PBEsol+DMFT predicts that Ti2AlInN (P2/c) (2 + 2 superlattice) has an electronic specific heat coefficient of 6.480 mJ/(mol K²).

r²SCAN+U predicts that MnZrSnO6 (P4_2nm) has a phonon contribution to the entropy (T = 50 K) of 6.3 J/(mol K), a phonon contribution to the entropy (T = 100 K) of 30.6 J/(mol K), a phonon contribution to the entropy (T = 200 K) of 93.6 J/(mol K), a phonon contribution to the entropy (T = 298 K) of 152.1 J/(mol K), a phonon contribution to the entropy (T = 600 K) of 284.4 J/(mol K) and a phonon contribution to the entropy (T = 1000 K) of 393.3 J/(mol K).

r²SCAN predicts that CaYAgAl (F-43m) has an energy above hull (E_hull) of 82 meV/atom, an E_coh of 3.48 eV atom⁻¹, a density of states at the Fermi level of 0.58 per eV per atom, a bare Sommerfeld coefficient of 5.44 mJ/(mol K²) and a crystal density of 4.46 g/cc.

PBEsol+DMFT predicts that HfVCr2N2 (Amm2) has an electronic specific heat coefficient of 27.102 mJ/(mol K²).

r²SCAN+rVV10 predicts that CdSnSbAs (Cc) has a phonon contribution to the entropy (T = 50 K) of 32.4 J/(mol K), a phonon contribution to the entropy (T = 100 K) of 73.2 J/(mol K), a phonon contribution to the entropy (T = 200 K) of 131.6 J/(mol K), a phonon contribution to the entropy (T = 298 K) of 168.8 J/(mol K), a phonon contribution to the entropy (T = 600 K) of 237.2 J/(mol K) and a phonon contribution to the entropy (T = 1000 K) of 288.0 J/(mol K).

r²SCAN predicts that In2BP3O12 (P6_3/m) has an isochoric molar heat capacity at 50 K of 49 J/(mol K), an isochoric molar heat capacity at 100 K of 117 J/(mol K), an isochoric molar heat capacity at 200 K of 216 J/(mol K), an isochoric molar heat capacity at 298 K of 279 J/(mol K), an isochoric molar heat capacity at 600 K of 378 J/(mol K) and an isochoric molar heat capacity at 1000 K of 419 J/(mol K).

r²SCAN predicts that CaNb3O8 (Cm) has a phonon contribution to the entropy (T = 50 K) of 16 J/(mol K), a phonon contribution to the entropy (T = 100 K) of 56 J/(mol K), a phonon contribution to the entropy (T = 200 K) of 154 J/(mol K), a phonon contribution to the entropy (T = 298 K) of 238 J/(mol K), a phonon contribution to the entropy (T = 600 K) of 419 J/(mol K) and a phonon contribution to the entropy (T = 1000 K) of 565 J/(mol K).

PET-MAD, harmonic, at constant volume, on a structure that the potential relaxed and DFT didn't predicts that Nb5N4 (Pm) has a harmonic vibrational heat capacity at T = 298 K using a machine-learning force field (MLFF) of 171.0 J/(mol K).